compound  symmetry  case  method  ideal tensile strength (ITS) [GPa]  critical strain at the ideal tensile strength [%]
cubic Re<sub>3</sub>La<sub>3</sub>O<sub>11</sub>  Pn-3  along: 1 0 0  DFT (PBEsol)  19.1  10